Computed values

1. orthorhombic Sc₂MnCuIn₄ in Amm2, orthorhombic: DFT-r2SCAN density of states within about 0.2 eV of the Fermi energy 0.587 states/eV per atom, spin polarization near the Fermi level -43.94 %, largest local spin magnetic moment μ_spin 3.388 μB
2. tetragonal GeCO₄ in I4̄, tetragonal: DFT-PBEsol lowest zone-center optical phonon frequency (negative if imaginary) 197.8 cm⁻¹, mean clamped-ion dielectric constant 3.110, n_avg (long-wavelength limit, mean over directions) 1.764, birefringence n∥ − n⊥ relative to the optic axis 0.009
3. tetragonal Ba₂HfSe₂S₂ in I4/mmm, tetragonal, F at the Se position (FSe), in the growth regime where the defect forms most readily: r²SCAN+rVV10 with HSE06 band edges ΔHf (EF = E_VBM + Eg/2) -0.28 eV
4. tetragonal Rb₂MnF₄ in I4/mmm, tetragonal: r²SCAN+SOC magneto-crystalline anisotropy energy density K_MCA 0.053 MJ/m³, E_MCA 0.041 meV per magnetic atom
5. tetragonal Ag₂CdGeS₄ in I4̄, tetragonal: TM theoretical smallest direct gap 0.993 eV; vs experiment: Ag2CdGeS4 (orthorhombic, Pna2_1, Pna21): band gap 2.32 eV
6. Nb2Ru6B in Fm-3m, (111) surface: DFT-r2SCAN workfunction 4.97 eV
7. monoclinic CaZn₃O₄ in Cm, monoclinic: DFT-r2SCAN index of refraction (polarization at polar angle 68° from z, azimuth 180° from x) 1.986, index of refraction (polarization at polar angle 22° from z, azimuth 0° from x) 2.003, nb 2.017
8. monoclinic Nb₄Fe₅Ge₃ in C2/m, monoclinic: DFT-r2SCAN bulk modulus B0 176 GPa